DFT results

compound; symmetry; case; method; substitution energy E_sub [eV]
Mg2Zn4S3Se3; Pm, #6; Se-site Cl (site 3 of 3), 1/6 substitution; GGA-PBEsol; 1.1
Ta4SnC2As; P-6m2, #187; Ta-site W (site 1 of 2), 1/16 substitution; GGA-PBEsol; 1.5